interface between In(101) and Zr-terminated orthorhombic perovskite-type CaZrO3(010)
functional: r²SCAN+rVV10 with HSE06 band edges
barrier height ΦBn: 1.91 eV

film of hexagonal Cr2AlC(0001) on mullite-type Bi2Al4O9(010)
functional: r²SCAN+rVV10 with HSE06 band edges
remark: this method failed a lab check: a barrier's change between two metals on one substrate
barrier height ΦBn: 1.23 eV
barrier height ΦBp: 2.63 eV

film of tetragonal Ir3Si(110) on monoclinic Bi2Se3O10(100)
functional: r²SCAN+rVV10 with HSE06 band edges
remark: this method failed a lab check: a barrier's change between two metals on one substrate
barrier height ΦBn: 2.16 eV
barrier height ΦBp: 2.53 eV

film of cubic CoSi(110) on cubic pyrochlore Ca2Ta2O7(110)
functional: r²SCAN+rVV10 with HSE06 band edges
remark: this method failed a lab check: a barrier's change between two metals on one substrate
barrier height ΦBn: 1.52 eV
barrier height ΦBp: 2.20 eV

film of LaCu2 on GaAs(100)
functional: r²SCAN with HSE06 band edges
remark: this method failed its lab check
barrier height ΦBn: 0.27 eV
barrier height ΦBp: 0.96 eV

P in place of Si at the interface of TiSi(111) on Si(001), 1.12×10¹⁴ per cm²
functional: r²SCAN
remark: an idealized interface; this method failed its lab check
electron barrier height: 0.37 eV
p-type Schottky barrier height: 0.41 eV

film of Mo on AlP(001)
functional: r²SCAN with HSE06 band edges
remark: this method failed a lab check: a barrier's change between two contacts on one III–V crystal; this method failed a lab check: a barrier's change between two nitrides or other such compounds on Si or Ge
barrier height ΦBn: 0.576 eV
barrier height ΦBp: 1.68 eV

film of body-centered cubic Nb(110) on orthorhombic Ag2SeO4(011)
functional: r²SCAN+rVV10 with HSE06 band edges
remark: this method failed a lab check: a barrier's change between two metals on one substrate
barrier height ΦBn: 0.307 eV
barrier height ΦBp: 1.73 eV

I-4 Ni3P(110) on P-4m2 InGaSb2(100) [zincblende (110)]
functional: r²SCAN+rVV10 with HSE06 band edges
remark: this method failed a lab check: a barrier's change between two metals on one substrate
barrier height ΦBn: -0.04 eV
barrier height ΦBp: 0.15 eV

TaIr on diamond(001)
functional: r²SCAN with HSE06 band edges
remark: this method failed its lab check
barrier height ΦBn: 4.10 eV
barrier height ΦBp: 1.19 eV

film of Ni2Si on Si(111), with interfacial Ga
functional: r²SCAN with HSE06 band edges
remark: this method failed its lab check
barrier height ΦBn: 0.42 eV
barrier height ΦBp: 0.70 eV

film of orthorhombic ScGe(001) on rhombohedral CaSnF6(01-12)
functional: r²SCAN+rVV10 with HSE06 band edges
remark: this method failed a lab check: a barrier's change between two metals on one substrate
barrier height ΦBn: 0.52 eV
barrier height ΦBp: 7.45 eV

Sb in place of Si at the interface of MoSi2(110) on Si(111), 1.95×10¹⁴ per cm²
functional: r²SCAN
remark: an idealized interface; this method failed its lab check
electron barrier height: 0.13 eV
p-type Schottky barrier height: 0.65 eV

film of C15 PrPt2(110) on orthorhombic LaAsTe(001)
functional: r²SCAN+rVV10 with HSE06 band edges
remark: this method failed a lab check: a barrier's change between two metals on one substrate; 4f levels left out
barrier height ΦBn: -0.03 eV
barrier height ΦBp: 0.48 eV

film of fcc Cu(111) on cubic antiperovskite Ca3PN(110)
functional: r²SCAN+rVV10 with HSE06 band edges
remark: this method failed a lab check: a barrier's change between two metals on one substrate
barrier height ΦBn: 1.64 eV
barrier height ΦBp: -0.02 eV

film of bcc Cr(110) on trigonal TiS2(0001)
functional: r²SCAN+rVV10 with HSE06 band edges
remark: this method failed a lab check: a barrier's change between two metals on one substrate
barrier height ΦBn: 0.23 eV
barrier height ΦBp: 0.38 eV

InAs covered by a-BeO
functional: r²SCAN with hybrid band edges
remark: a learned potential made the glass; this method failed its lab check
conduction band offset (CBO, the insulator relative to the semiconductor): 4.703 eV
valence band offset (VBO, barrier for holes): 3.396 eV

film of tetragonal MoO2(001) on orthorhombic Cs2P3(001)
functional: r²SCAN+rVV10 with HSE06 band edges
remark: this method failed a lab check: a barrier's change between two metals on one substrate
barrier height ΦBn: 1.32 eV
barrier height ΦBp: 0.07 eV

film of cubic TiN(100) on B1 NaI(100)
functional: r²SCAN+rVV10 with HSE06 band edges
remark: this method failed a lab check: a barrier's change between two metals on one substrate
barrier height ΦBn: 1.15 eV
barrier height ΦBp: 3.32 eV

film of hexagonal NbN(10-10) on orthorhombic GeAsSe(001)
functional: r²SCAN+rVV10 with HSE06 band edges
remark: this method failed a lab check: a barrier's change between two metals on one substrate
barrier height ΦBn: 1.72 eV
barrier height ΦBp: 0.560 eV

film of tetragonal Mo5Si3(101) on rhombohedral SbI3(10-11)
functional: r²SCAN+rVV10 with HSE06 band edges
remark: this method failed a lab check: a barrier's change between two metals on one substrate
barrier height ΦBn: 0.496 eV
barrier height ΦBp: 1.69 eV

film of Zr5Si3 on Si(110), with interfacial Be
functional: r²SCAN with HSE06 band edges
remark: this method failed its lab check
barrier height ΦBn: 0.67 eV
barrier height ΦBp: 0.45 eV

interface between In(101) and wolframite-type MgWO4(010)
functional: r²SCAN+rVV10 with HSE06 band edges
barrier height ΦBn: 0.66 eV

film of cubic LuMg(100) on cubic SrS(100)
functional: r²SCAN+rVV10 with HSE06 band edges
remark: this method failed a lab check: a barrier's change between two metals on one substrate
barrier height ΦBn: 0.20 eV
barrier height ΦBp: 3.21 eV